Computed values

Calculations on cubic SrVO3 (Pm-3m, cubic) with DFT-r2SCAN yield a magnetic moment per formula unit of 1.0 μB.

Calculations on Zr4WMn5 (P4/mmm) with rev-vdW-DF2 (remark: another spin order may be lower) yield a magnetic moment per formula unit of 1.38 μB.

With DFT-r2SCAN, we obtain for orthorhombic MnPd6Zn5 (Cmmm, orthorhombic) a magnetic moment per formula unit of 0.00 μB.

Calculations on LuCo3B2 (P6/mmm) with r²SCAN+rVV10 yield a magnetic moment per formula unit of 0.26 μB.